Within r²SCAN, orthorhombic LiMgZr4N6 (Pmmm, #47) is found to have a bulk modulus of 207 GPa.